DFT results

* single-layer BiOI supported on Y(0001): r2SCAN+rVV10 with HSE06 band edges (remark: the sheet didn't stay whole; this method failed a lab check: a barrier's change between two contacts, against spectra) hole barrier height 2.77 eV
* Ag2Cr2SbS6 (C2/m), at 600 K: r2SCAN meta-GGA heat-carrier mean free path (median) 11 nm, median v_g of heat-carrying phonons 2.7 km/s, median τ_ph (heat carriers) 4.3 ps
* Ga₂AlN₂Sb (Cm): DFT (PBEsol) lowest optical phonon frequency at Γ (imaginary shown as negative) 76.17 cm^-1
* NaPrO₂ (I4₁/amd), Mg substitutional on Pr, in the growth that favours it most: r2SCAN with HSE06 band edges (remark: further charges may be stable) defect formation energy ΔH_D,q (q = +2, E_F = E_V) 1.08 eV, defect formation energy ΔH_D,q (q = +1, E_F = E_V) 1.60 eV, defect formation energy ΔH_D,q (q = 0, E_F = E_V) 1.94 eV, defect formation energy ΔH_D,q (q = -1, E_F = E_V) 3.13 eV
* La₄CoBi (C2/c): r2SCAN meta-GGA real permittivity ε′ at 633 nm 2.3, imaginary dielectric function ε_2(633 nm) 19
* C₁₄H₁₂Cl₂N₂ (P2₁/c): r2SCAN+rVV10 2p orbital population per C atom (occupied states) 2.8, occupied C 2p band center relative to the valence band maximum -4.80 eV, 1s orbital population per H atom (occupied states) 0.7, occupied H 1s band center relative to the valence band maximum -5.31 eV, 2p orbital population per N atom (occupied states) 3.1, occupied N 2p band center relative to the valence band maximum -4.14 eV
* Sc2Se3 (Pnma): rev-vdW-DF2 polycrystalline transverse sound velocity 2.770 km/s, elastic-constant Debye temperature T_D 333.4 K
* Ti₂GaN (P6₃/mmc), Ni substitutional on Ga, 1 in 8: r2SCAN meta-GGA electronic DOS in a window of about ±0.4 eV centered on the Fermi energy 0.427 states/eV per atom
* K₂LiNbO₄ (C2/m): r2SCAN meta-GGA formation enthalpy -2.46 eV/atom
* Rb₂ReI₂Cl₄ (C2/m): r2SCAN+rVV10 magnitude of C_Q(Re) 545 MHz, position of the highest-frequency peak in the rhenium NQR spectrum 164 MHz, electric field gradient (EFG) V_zz at iodine nuclei 49.2 ×10²¹ V/m², EFG asymmetry parameter η at the I site 0.00, magnitude of C_Q(I) 818 MHz, position of the highest-frequency peak in the iodine NQR spectrum 245 MHz
* RhTh₄Se₂S (P2/m): r2SCAN+rVV10 average volume per atom 25.6 A^3/atom
* Ti₃O₃N₂ (Cmcm): r2SCAN with spin–orbit coupling Seebeck coefficient along a at zero doping and T = 900 K -550 uV/K, Seebeck tensor component S_bb at 900 K without doping 623 uV/K, S_c (undoped, 900 K) 568 uV/K
* ordered Ba₀.₂₅Ca₀.₇₅F₂ (Pm3̄m), at 300 K: r2SCAN meta-GGA heat-carrier mean free path (median) 13 nm, median v_g of heat-carrying phonons 2.7 km/s, median τ_ph (heat carriers) 3.8 ps
* MgPtTe (F4̄3m): r2SCAN meta-GGA R(450 nm) 37 %, R(550 nm) 35 %, R(633 nm) 35 %, R(650 nm) 35 %
* hafnon (HfSiO₄), F substitutional on O: r2SCAN meta-GGA metastable trap level E_t − E_v (1+/0) 5.32 eV
* MgSnP₂(001) (I4̄2d), top layer a half layer of P, then MgSn, from the bulk band edges: HSE06 hybrid DFT surface electron affinity χ 3.81 eV
* Sc₃As₂S (Immm), at 5 GPa: r2SCAN+D3(BJ) electronic DOS in a window of about ±0.2 eV centered on the Fermi energy 0.269 states/eV per atom
* Ca₂V₂O₇(O₂) (C2/c): r2SCAN meta-GGA B/G 2.61, P-wave velocity V_P 4.86 km/s, speed of sound (transverse waves) 2.45 km/s, average sound velocity 2.75 km/s, Debye temperature (Θ_D) 331 K, lower limit of lattice thermal conductivity 0.89 W/mK
* K₂MgCoH₆ (P3̄m1): r2SCAN+rVV10 electronic DOS in a window of about ±0.2 eV centered on the Fermi energy 0.293 states/eV per atom
* C-type Dy₂O₃, B substitutional on O: r2SCAN with HSE06 band edges (remark: further charges may be stable; 4f levels left out) trap level E_t − E_v (1-/2-) 5.19 eV, trap depth E_c − E_t (1-/2-) 0.29 eV, trap level E_t − E_v (2-/3-) 5.32 eV, trap depth E_c − E_t (2-/3-) 0.17 eV
* Ba₃Nb₂Re₂O₁₂ (Pn3̄m): HSE06 hybrid DFT calculated electronic band gap 0.69 eV
* AuPS2 (Pm): rev-vdW-DF2 average volume per atom 22.2 A^3/atom
* AgTaO₃ (R3̄c), O monovacancy: HSE06 hybrid DFT (remark: further charges may be stable) trap level E_t − E_v (2+/0) 2.77 eV, trap depth E_c − E_t (2+/0) 0.61 eV
* Rh(111)/BaWO₄(101) interface: r2SCAN+rVV10 with HSE06 band edges electron barrier height 2.37 eV